Cu11O2(AsO4)6 (space group P-1, No. 2), gap: HSE06, wavelength: 248, period: 100, width: 30, height: 150 by r2SCAN+U with the gap of HSE06, with independent particles → index of refraction of the film at 248 nm 2.09, thin-film extinction coefficient (k) at λ = 248 nm 0.52